Simulation summary

compound, symmetry, method, result
Au4GaSnSb2, "I4/mmm, no. 139", DFT-r2SCAN, field gradient Vzz (Ga) -1.70 ×10²¹ V/m²; field gradient's asymmetry (Ga) 0.00; quadrupole coupling size (Ga) 7.03 MHz; highest NQR line (Ga) 3.52 MHz; field gradient Vzz (Sn) 17.2 ×10²¹ V/m²; field gradient's asymmetry (Sn) 0.00
Ti3GeO8, Cmmm, DFT-r2SCAN, shear modulus 125 GPa; Young's modulus 320 GPa